DFT results

Compound  Symmetry  Theory  Result
orthorhombic TmCuS₂  Pnma, orthorhombic  r²SCAN+rVV10  cell volume 315.5 Å³; number of atoms in the cell 16
monoclinic MoO₃  Cc, monoclinic  r²SCAN  cell volume (Z = 4) 218.9 Å³